[r2SCAN] Tl3GaS4 (I422): heat of formation = -0.2 eV/atom
[HSE06] diindium trisulfide (Pbam): calculated energy gap = 2.1 eV; vs expt.: In2S3 (I41/amd): band gap = 2.1 eV
[r2SCAN] BaInGa intermetallic (C2/m), (0 1 0) face, BaInGa-terminated, with BaInGa beneath: mean of the two principal surface stresses (tension positive) = 0.9 N/m
[r2SCAN+rVV10] BaSnAs2 (I4/mcm): zz component of the Ba electric-field-gradient tensor in its principal axis system = 11.5 ×10²¹ V/m², asymmetry parameter η of the Ba EFG tensor = 0.00, modulus of the barium nuclear quadrupole coupling e²Qq/h = 65.8 MHz, highest pure quadrupole resonance frequency of barium = 32.9 MHz, asymmetry parameter η of the Sn EFG tensor = 0.00
[r2SCAN] Nb₄B₂SnTe (P6̄m2) (remark: without LO-TO splitting): highest Γ-point phonon frequency = 619 cm⁻¹
[r2SCAN with HSE06 band edges] discandium trisulfide (Fddd), sulfur vacancy (V_S), crystallographic site 16e at (0.37, 0.12, 0.12), synthesis conditions most favoring the defect (remark: further charges may be stable): formation energy at the VBM for charge state +2 = -1.27 eV, formation energy at the VBM for charge state +1 = 0.64 eV, formation energy at the VBM for charge state 0 = 2.61 eV
[r2SCAN with spin–orbit coupling] CaAgBi intermetallic (P6₃mc) (remark: The undoped crystal's own electrons and holes change the coefficient by 10 μV/K or more up to 10²⁰ per cm³ at 300 K, up to 10²⁰ at 600 K and up to 10²⁰ at 900 K, and the second set's often at heavier doping and lower temperature too. Those values, of which some even have their sign reversed, hang on the overlap, and on giving electrons and holes the same relaxation time. r2SCAN can close a real gap. HSE06 gives these bands no gap): undoped electrical conductivity over relaxation time along the a axis at 300 K = 14 ×10¹⁸ per Ω m s, undoped electrical conductivity over relaxation time along the a axis at 600 K = 17 ×10¹⁸ per Ω m s, undoped electrical conductivity over relaxation time along the a axis at 900 K = 21 ×10¹⁸ per Ω m s, intrinsic electrical conductivity in the c direction divided by the relaxation time at 300 K = 8.4 ×10¹⁸ per Ω m s, intrinsic electrical conductivity in the c direction divided by the relaxation time at 600 K = 9.8 ×10¹⁸ per Ω m s, intrinsic electrical conductivity in the c direction divided by the relaxation time at 900 K = 12 ×10¹⁸ per Ω m s
[r2SCAN] K3CaZn2F9 (P-3m1): m*_DOS (electrons) = 0.53 m_e, effective density of states in the conduction band at 300 K = 9.8e+18 cm⁻³, ΔE to next CB = 2.84 eV, m_h* = 3.3 m_e, density of states effective mass of holes = 14 m_e, effective valence band density of states (300 K) = 1.3e+21 cm⁻³
[r2SCAN] strontium calcium fluoride Sr₂CaF₆ (Immm): V/N = 15 Å3/atom
[r2SCAN] hexagonal lanthanum sesquioxide, fluorine substitutional on oxygen paired with a germanium substitutional on lanthanum (F_O–Ge_La) (remark: the host may rearrange around F_O–Ge_La(-2)): complex binding energy for (F_O-Ge_La) (q = -2) formed from F_O (q = +1) + Ge_La (q = -3) (isolated defects minus complex) = 0.63 eV
[r2SCAN+rVV10] bismuth indium sulfide Bi₃InS₆ (R3m): elastic constant C11 = 84.8 GPa, elastic constant C12 = 45.6 GPa, elastic constant C13 = 18.4 GPa, elastic constant C33 = 35.5 GPa, elastic constant C44 = 13.1 GPa, elastic constant C14 = 1.3 GPa
[PET-MAD-S 1.6 (machine-learned potential)] Be₂Hg₂Se₃Te (R3m): V/N = 24 Å3/atom
[r2SCAN+rVV10] AsSbTeSe glass (atomic ratio As:Sb:Te:Se = 24:24:29:23) (remark: a learned potential made the glass; its conductivities tend to be high): Cahill minimum lattice thermal conductivity at 300 K = 0.25 W m-1 K-1, Cahill minimum lattice thermal conductivity κ_min at high temperature = 0.26 W m-1 K-1, longitudinal sound speed c_L = 2.25 km/s, shear wave velocity = 1.19 km/s
[r2SCAN] ScRu6P4 (P-6m2), (20-21) surface, ending in P over 2 P: electron work function = 4.6 eV
[PBEsol+DMFT] hafnium niobium tungsten carbide HfNb₂WC₄ (R3m): maximum dynamically screened moment of a d shell in the paramagnetic state = 0.052 μB, max. d-shell μ_inst = 1.653 μB, effective mass enhancement = 1.032
[PBEsol] lanthanum gallium aluminum germanide La₂GaAl₂Ge (P6̄m2): ab-plane ρ × λ = 18.51 10⁻¹⁶ Ω m², ρλ along the c-axis = 25.51 10⁻¹⁶ Ω m², Hill-averaged Poisson ratio = 0.201, longitudinal acoustic velocity (polycrystalline average) = 5.136 km/s, S-wave velocity of the polycrystalline material = 3.143 km/s, Debye characteristic temperature from elastic data = 361.8 K
[r2SCAN+U] nickel hafnium oxide Ni₂HfO₄ (P4₁): V/N = 11 Å3/atom
[r2SCAN] NaBiP₄O₁₂ (P2₁/c): energy above hull (E_hull) = 0.0 meV/atom, cohesion energy = 5.08 eV/atom, mass density = 3.90 g/cm^3, spin-orbit-corrected formation energy per atom = -2.209 eV/atom
[r2SCAN+rVV10] C12H20S6 (I41/a): first-neighbor distance r(C–H) = 1.09 Å, first-neighbor distance r(C–C) = 1.53 Å, first-neighbor distance r(C–S) = 1.82 Å
[PBEsol+DMFT] titanium cobalt arsenide TiCo₂As₂ (P3̄m1), [11̄00] axis strained uniaxially by +1.5%: calculated energy gap = 0.0 eV
[r2SCAN+rVV10] Sc2S3-type lutetium sesquiselenide, T = 600 K: intragranular κ_lat along the a axis (grain size 100 nm) = 1.1 W m-1 K-1, phonon thermal conductivity in the b direction inside one 100 nm grain = 1.1 W m-1 K-1, lattice thermal conductivity along the c axis within a single 100 nm grain = 1.1 W m-1 K-1
[ensemble Monte Carlo (on r2SCAN's valleys corrected by HSE06)] potassium gallium phosphide K₃GaP₂ (Ibam): average electron velocity over the first 50 nm at 100 kV/cm = 1.83 10⁷ cm/s, v_drift (electrons, F = 100 kV/cm) = 1.00 10⁷ cm/s
[r2SCAN] B11 TiAg (P4/nmm), (001) surface, ending in Ag over Ti: surface formation energy = 1.0 J m-2
[r2SCAN with HSE06 band edges] double perovskite Sr₂NdTaO₆, fluorine substitutional on oxygen (F_O), Wyckoff 4e, x = 0.18, y = 0.04, z = 0.27 (remark: further charges may be stable): emission FWHM at 300 K for hole capture in charge state 0 = 0.69 eV
[PBEsol] ScCo₂ intermetallic (P6₃/mmc), (101̄0) face, slab thickness = 4.1 Å: electron work function = 3.4 eV
[r2SCAN] NbNi2Pt2 (C2/c): unscreened free-electron (Drude) plasma energy = 2.81 eV, lowest unscreened intraband plasma energy over electric-field directions = 2.50 eV, lowest-energy plasmon = 23.42 eV, opaque-surface solar absorptance α_sol = 37 %, visible transmittance T_vis at a film thickness of 10 nm = 12 %, width of the hyperbolic region = 0.00 eV
[r2SCAN] CaSiP₂O₈ (C2/c), [001] axis strained uniaxially by -1.2%: calculated energy gap = 6.6 eV
[r2SCAN+rVV10] Y3TeSe2 (P-3m1): Y 4d PDOS at E_F (states/eV/Y atom) = 0.85, Te 5s PDOS at E_F (states/eV/Te atom) = 0.010, Te 5p PDOS at E_F (states/eV/Te atom) = 0.081, Se 4p PDOS at E_F (states/eV/Se atom) = 0.080
[r2SCAN+rVV10] Tl(H2S)(SH) (P-1): energy above hull (E_hull) = 29 meV/atom, cohesion energy = 2.80 eV/atom, mass density = 4.14 g/cm^3, spin-orbit-corrected formation energy per atom = -0.186 eV/atom
[r2SCAN] YCuOS (Pmmn): zz component of the O electric-field-gradient tensor in its principal axis system = -0.92 ×10²¹ V/m², asymmetry parameter η of the O EFG tensor = 0.45, modulus of the oxygen nuclear quadrupole coupling e²Qq/h = 0.570 MHz, highest pure quadrupole resonance frequency of oxygen = 0.165 MHz, zz component of the S electric-field-gradient tensor in its principal axis system = 1.15 ×10²¹ V/m², asymmetry parameter η of the S EFG tensor = 0.42
[r2SCAN+rVV10] rubidium thallium cadmium oxide RbTlCdO₂ (C2/m): energy above hull (E_hull) = 117 meV/atom, cohesion energy = 3.12 eV/atom, mass density = 6.55 g/cm^3, spin-orbit-corrected formation energy per atom = -1.056 eV/atom
[r2SCAN+U+rVV10] rubidium mercury iron chloride RbHgFe₂Cl₈ (C2/m): zz component of the Rb electric-field-gradient tensor in its principal axis system = -3.16 ×10²¹ V/m², asymmetry parameter η of the Rb EFG tensor = 0.05, modulus of the rubidium nuclear quadrupole coupling e²Qq/h = 10.2 MHz, highest pure quadrupole resonance frequency of rubidium = 5.10 MHz, zz component of the Fe electric-field-gradient tensor in its principal axis system = 2.15 ×10²¹ V/m², asymmetry parameter η of the Fe EFG tensor = 0.81